Computed values

PtZnSi in F-43m by SevenNet-l3i5 (machine-learned potential) -> unit-cell volume 203.5 Å³, number of formula units Z 4
Be3Al9C3N7 in R3m by r²SCAN+rVV10 -> conventional cell volume (hexagonal axes) 648.1 Å³, number of atoms in the cell 66, volume per atom 9.820 Å³